Simulation summary

Compound, Symmetry, Case, Theory, Remark, Result
theta-aluminium oxide, -, complex formed by hydrogen at an interstitial site and an aluminum vacancy (H_i–V_Al), r²SCAN, v_Al–H_i(-4) may not be converged, (−4/−2) level relative to the valence band maximum 5.42 eV
Hg2Ge2AsP3, C2, Li on Hg's site, r2SCAN with HSE06 band edges, -, (−1/0) level relative to the valence band maximum 0.01 eV; (−1/0) level's depth below the conduction band minimum 0.48 eV
ScSiSe3, No. 148, selenium vacancy (V_Se), r2SCAN+rVV10 with HSE06 band edges, -, (+1/+2) level relative to the valence band maximum 0.91 eV; (+1/+2) level's depth below the conduction band minimum 1.13 eV; (0/+1) level relative to the valence band maximum 0.91 eV; (0/+1) level's depth below the conduction band minimum 1.13 eV
BaMgO2, No. 129, "nitrogen substituting for oxygen (N_O), 2c lattice site at (0.25, 0.25, 0.66) in reduced coordinates", r2SCAN with HSE06 band edges, -, (0/+1) level relative to the valence band maximum 1.09 eV; (0/+1) level's depth below the conduction band minimum 3.10 eV; (−1/0) level relative to the valence band maximum 2.52 eV; (−1/0) level's depth below the conduction band minimum 1.67 eV
strontium gallate, No. 14, "antisite gallium on the strontium sublattice (Ga_Sr), reduced coordinates (0.46, 0.74, 0.15), position 4e", HSE06, -, (0/+1) level relative to the valence band maximum 3.56 eV; (0/+1) level's depth below the conduction band minimum 1.38 eV; (−1/0) level relative to the valence band maximum 3.66 eV; (−1/0) level's depth below the conduction band minimum 1.28 eV
Ca4Ta2O9, P21/c, "Ta vacancy, site 4e at 0.17 0.51 0.34", HSE06, -, (−5/−3) level relative to the valence band maximum 3.19 eV; (−5/−3) level's depth below the conduction band minimum 2.38 eV
β-sodium metagallate, -, ytterbium substituting for sodium (Yb_Na), HSE06, further charges may be stable, (+1/+2) level relative to the valence band maximum 3.08 eV; (+1/+2) level's depth below the conduction band minimum 1.58 eV
hexagonal lanthanum(III) oxide, No. 164, complex formed by hydrogen at an interstitial site and aluminum substituting for lanthanum (H_i–Al_La), HSE06, -, (−1/+1) level relative to the valence band maximum 3.61 eV; (−1/+1) level's depth below the conduction band minimum 1.69 eV
thortveitite (scandium pyrosilicate), No. 12, scandium vacancy (V_Sc), r2SCAN with HSE06 band edges, -, (−3/−2) level relative to the valence band maximum 2.74 eV; (−3/−2) level's depth below the conduction band minimum 3.65 eV
ordered Ga1.75Al0.25O3, No. 2, "magnesium substituting for gallium (Mg_Ga), 2i Wyckoff site with reduced coordinates (0.28, 0.04, 0.04)", HSE06, further charges may be stable, (−1/0) level relative to the valence band maximum 0.76 eV; (−1/0) level's depth below the conduction band minimum 3.62 eV
yttrium orthoscandate, No. 73, "fluorine substituting for oxygen (F_O), Wyckoff position 16f (0.11, 0.15, 0.87)", r2SCAN with HSE06 band edges, -, (0/+1) level relative to the valence band maximum 4.60 eV; (0/+1) level's depth below the conduction band minimum 1.01 eV
AgMoSbO6, No. 163, oxygen vacancy (V_O), r2SCAN with HSE06 band edges, "further charges may be stable; The perfect crystal gains by a distortion that a defect or a carrier set off in another calculation, so it is probably unstable at 0 K, and these numbers are for the undistorted form", (0/+2) level relative to the valence band maximum 0.70 eV; (0/+2) level's depth below the conduction band minimum 0.64 eV
diamond (carbon), -, aluminum at an interstitial site (Al_i), r2SCAN with HSE06 band edges, -, (+2/+3) level relative to the valence band maximum 0.67 eV; (+2/+3) level's depth below the conduction band minimum 4.63 eV; (+1/+2) level relative to the valence band maximum 1.63 eV; (+1/+2) level's depth below the conduction band minimum 3.68 eV
orpiment (diarsenic trisulfide), No. 14, "selenium substituting for arsenic (Se_As), reduced coordinates (0.1, 0.31, 0.23), position 4e", HSE06, -, (0/+1) level relative to the valence band maximum 1.31 eV; (0/+1) level's depth below the conduction band minimum 1.41 eV; (−1/0) level relative to the valence band maximum 1.36 eV; (−1/0) level's depth below the conduction band minimum 1.36 eV
P2TeS6, No. 146, hydrogen at an interstitial site (H_i), DD-RSH-CAM, -, (−1/+1) level relative to the valence band maximum 1.26 eV; (−1/+1) level's depth below the conduction band minimum 0.94 eV
Sr3AlSb3, No. 64, antisite antimony on the aluminum sublattice (Sb_Al), HSE06, -, (+1/+2) level relative to the valence band maximum 0.15 eV; (+1/+2) level's depth below the conduction band minimum 0.87 eV; (0/+1) level relative to the valence band maximum 0.42 eV; (0/+1) level's depth below the conduction band minimum 0.60 eV; (−1/0) level relative to the valence band maximum 0.94 eV; (−1/0) level's depth below the conduction band minimum 0.08 eV
BaSr2MgSi2O8, No. 164, lithium substituting for strontium (Li_Sr), r2SCAN with HSE06 band edges, further charges may be stable, (−1/0) level relative to the valence band maximum 1.33 eV; (−1/0) level's depth below the conduction band minimum 5.33 eV
triclinic CaGe2O5, -, terbium substituting for calcium (Tb_Ca), HSE06, further charges may be stable; 4f levels left out, (0/+1) level relative to the valence band maximum 4.58 eV; (0/+1) level's depth below the conduction band minimum 0.04 eV
MgSiAsP, No. 9, arsenic vacancy (V_As), DD-RSH-CAM, -, (−1/0) level relative to the valence band maximum 1.30 eV; (−1/0) level's depth below the conduction band minimum 0.71 eV
Ca2HfO4, No. 55, antisite hafnium on the calcium sublattice (Hf_Ca), DD-RSH-CAM, further charges may be stable, (+1/+2) level relative to the valence band maximum 6.03 eV; (+1/+2) level's depth below the conduction band minimum 0.96 eV
zinc-blende aluminium arsenide, -, beryllium substituting for aluminum (Be_Al), HSE06, -, (−1/0) level relative to the valence band maximum 0.10 eV; (−1/0) level's depth below the conduction band minimum 2.00 eV
MgGeP2, I-42d, Mg on Ge's site, r2SCAN with HSE06 band edges, further charges may be stable, (−2/−1) level relative to the valence band maximum 0.73 eV; (−2/−1) level's depth below the conduction band minimum 1.38 eV
La2ZnPtO6, P21/c, Pt vacancy, r2SCAN with HSE06 band edges, further charges may be stable, (0/+2) level relative to the valence band maximum 0.31 eV; (0/+2) level's depth below the conduction band minimum 3.04 eV; (−3/0) level relative to the valence band maximum 0.80 eV; (−3/0) level's depth below the conduction band minimum 2.55 eV; (−4/−3) level relative to the valence band maximum 0.88 eV; (−4/−3) level's depth below the conduction band minimum 2.46 eV
chalcopyrite silver gallium diselenide, -, antisite gallium on the silver sublattice (Ga_Ag), r2SCAN+rVV10 with HSE06 band edges, further charges may be stable, (+1/+2) level relative to the valence band maximum 0.96 eV; (+1/+2) level's depth below the conduction band minimum 0.48 eV; (0/+1) level relative to the valence band maximum 0.99 eV; (0/+1) level's depth below the conduction band minimum 0.44 eV